Calculated properties

BrCl3Mg2 [R-3m], native chlorine interstitial, at the allowed chemical potentials that minimize its formation energy by r2SCAN+rVV10 with HSE06 band edges => formation energy with Fermi level in mid gap 3.11 eV